First-principles data

[r²SCAN] VRu2Zn [Fm-3m]: net spin moment = 0.0 μB per atom
[PBEsol+D3] SnSi2N4 [P21/m]: electron effective mass = 0.41 mₑ
[vdW-DF] BaSr3Mg2As4 [Cm]: ΔHf = -1.2 eV atom⁻¹
[r²SCAN] TiPd8 [I4/mmm]: ε2 at 3 eV excluding the intraband (Drude) term = 16, ε2 at 5 eV excluding the intraband (Drude) term = 5.0